Calculated properties

Sc3TaN4 [Cmmm]
functional: optB88-vdW
cell volume V (16 atoms): 177.8 Å³
volume per atom: 11.11 Å³

HfTiC [R3m]
functional: PBEsol
cell volume V (hexagonal axes): 129.4 Å³
number of formula units Z: 3

Al$_3$Ga$_3$As$_4$Bi$_2$ [Cm]
functional: PBE
cell volume V (24 atoms): 636.6 Å³

LiMn2BO4 [I-42m]
functional: r²SCAN
cell volume V (16 atoms): 159.2 Å³
volume per atom: 9.950 Å³

trigonal tripotassium sodium diselenate
functional: r2SCAN+rVV10
cell volume V (14 atoms): 214.9 Å³

delafossite silver aluminium oxide [R-3m]
functional: SevenNet-0 (machine-learned potential)
cell volume V (hexagonal axes): 137.0 Å³
number of formula units Z: 3

SnPbS$_2$ [R-3m]
functional: LDA
cell volume V (hexagonal axes): 292.4 Å³
number of atoms in the cell: 12

AuAlSiTe$_4$ [C2]
functional: r2SCAN+rVV10
cell volume V (Z = 2): 438.2 Å³

MnPt$_3$Ga$_2$ [P-3m1]
functional: LDA
remark: not the ground state
cell volume V (Z = 1): 85.41 Å³

PdNiCuSn [Pmmm]
functional: HSE06
cell volume V: 57.03 Å³
number of formula units Z: 1

Hg$_3$STe$_2$ [P3m1]
functional: PET-OMAD-S (machine-learned potential)
cell volume V: 188.6 Å³
number of atoms in the cell: 6

Tl$_2$DyBiS$_4$ [P2/m]
functional: r2SCAN+rVV10
cell volume V (8 atoms): 209.8 Å³